DFT results

r2SCAN+DMFT at 600 K with a fixed double counting gives CaDy3WMn3B16 [Pm] (double counting: fixed, bands: r2scan, kelvin: 600) (remark: with mostly assumed scattering) a κe(600 K) from paramagnetic DMFT of 4.6 W/mK.